crystal & space group & functional & remark & result & lab value \\
\hline
Y$_3$LuO$_6$ & C2 & r²SCAN & - & phonon cut-off frequency ν$_{max}$ 622 1/cm; highest Γ-point LO phonon wavenumber 622 1/cm; phonon band centre 319 1/cm; equivalent Debye temperature for the first phonon frequency moment 611 K; width of the widest forbidden frequency range between phonon bands 25 1/cm; vibrational energy at 0 K 59.2 meV per atom & - \\
Sc3Te2S2 & C2/m & r²SCAN & - & phonon cut-off frequency ν$_{max}$ 304 1/cm; phonon band centre 179 1/cm; equivalent Debye temperature for the first phonon frequency moment 343 K; width of the widest forbidden frequency range between phonon bands 0 1/cm; vibrational energy at 0 K 33.2 meV per atom; c$_V$(298 K) 0.358 kJ/(kg K) & - \\
FeAs$_4$ & C2/m & r²SCAN & may be too low, without LO-TO splitting & phonon cut-off frequency ν$_{max}$ 346 1/cm & - \\
Bi$_2$AcK$_3$S$_6$ & C2/m & r²SCAN+rVV10 & - & phonon cut-off frequency ν$_{max}$ 274 1/cm; highest Γ-point LO phonon wavenumber 274 1/cm; phonon band centre 145 1/cm; equivalent Debye temperature for the first phonon frequency moment 279 K; width of the widest forbidden frequency range between phonon bands 0 1/cm; vibrational energy at 0 K 27.1 meV per atom & - \\
LaBiS3 & P21/m & r²SCAN+rVV10 & - & phonon cut-off frequency ν$_{max}$ 348 1/cm; highest Γ-point LO phonon wavenumber 348 1/cm; phonon band centre 159 1/cm; equivalent Debye temperature for the first phonon frequency moment 306 K; width of the widest forbidden frequency range between phonon bands 0 1/cm; vibrational energy at 0 K 29.7 meV per atom & - \\
TaO(PO4) & P4/n & r²SCAN & - & phonon cut-off frequency ν$_{max}$ 1251 1/cm; highest Γ-point LO phonon wavenumber 1238 1/cm; phonon band centre 491 1/cm; equivalent Debye temperature for the first phonon frequency moment 942 K; width of the widest forbidden frequency range between phonon bands 66 1/cm; vibrational energy at 0 K 91.3 meV per atom & - \\
Co3Sn2S2 & R-3m & r²SCAN & may be too low, without LO-TO splitting & phonon cut-off frequency ν$_{max}$ 420 1/cm & - \\
FrRb2Au3Sb2 & R-3m & r²SCAN+rVV10 & - & phonon cut-off frequency ν$_{max}$ 194 1/cm; highest Γ-point LO phonon wavenumber 194 1/cm; phonon band centre 75 1/cm; equivalent Debye temperature for the first phonon frequency moment 144 K; width of the widest forbidden frequency range between phonon bands 23 1/cm; vibrational energy at 0 K 14.0 meV per atom & - \\
GdKTe$_2$ & R$\bar{3}$m & r²SCAN+rVV10 & - & phonon cut-off frequency ν$_{max}$ 168 1/cm; highest Γ-point LO phonon wavenumber 168 1/cm; phonon band centre 99 1/cm; equivalent Debye temperature for the first phonon frequency moment 191 K; width of the widest forbidden frequency range between phonon bands 0 1/cm; vibrational energy at 0 K 18.5 meV per atom & - \\
InNiTb & P$\bar{6}$2m & r²SCAN & - & phonon cut-off frequency ν$_{max}$ 214 1/cm; phonon band centre 116 1/cm; equivalent Debye temperature for the first phonon frequency moment 222 K; width of the widest forbidden frequency range between phonon bands 26 1/cm; vibrational energy at 0 K 21.5 meV per atom; c$_V$(298 K) 0.219 kJ/(kg K) & - \\
Zn$_2$SiTe$_4$ & I$\bar{4}$2m & r²SCAN+rVV10 & - & phonon cut-off frequency ν$_{max}$ 375 1/cm; highest Γ-point LO phonon wavenumber 366 1/cm; phonon band centre 147 1/cm; equivalent Debye temperature for the first phonon frequency moment 282 K; width of the widest forbidden frequency range between phonon bands 121 1/cm; vibrational energy at 0 K 27.4 meV per atom & - \\
sodium nickel carbonophosphate & P2$_1$/m & r²SCAN+U & - & phonon cut-off frequency ν$_{max}$ 1606 1/cm; highest Γ-point LO phonon wavenumber 1603 1/cm; phonon band centre 458 1/cm; equivalent Debye temperature for the first phonon frequency moment 878 K; width of the widest forbidden frequency range between phonon bands 255 1/cm; vibrational energy at 0 K 85.1 meV per atom & - \\
TiCa$_7$N$_6$ & Ibam & r²SCAN & - & phonon cut-off frequency ν$_{max}$ 751 1/cm & - \\
alpha-mercuric iodide & P4$_2$/nmc & r²SCAN+rVV10 & - & phonon cut-off frequency ν$_{max}$ 136 1/cm; phonon band centre 71 1/cm; equivalent Debye temperature for the first phonon frequency moment 135 K; width of the widest forbidden frequency range between phonon bands 46 1/cm; vibrational energy at 0 K 13.1 meV per atom; c$_V$(298 K) 0.162 kJ/(kg K) & Debye temperature = 94 K (tetragonal, 293 K, from elastic constants, Hill average from single-crystal constants, ultrasonic pulse) \\
Sr$_5$B$_4$TeO$_{14}$ & P4/mnc & r²SCAN & - & phonon cut-off frequency ν$_{max}$ 1481 1/cm; phonon band centre 459 1/cm; equivalent Debye temperature for the first phonon frequency moment 880 K; width of the widest forbidden frequency range between phonon bands 232 1/cm; vibrational energy at 0 K 85.3 meV per atom; c$_V$(298 K) 0.493 kJ/(kg K) & - \\
LaGeS$_3$ & P2$_1$/c & r²SCAN & - & phonon cut-off frequency ν$_{max}$ 427 1/cm; highest Γ-point LO phonon wavenumber 427 1/cm; phonon band centre 198 1/cm; equivalent Debye temperature for the first phonon frequency moment 379 K; width of the widest forbidden frequency range between phonon bands 46 1/cm; vibrational energy at 0 K 36.7 meV per atom & - \\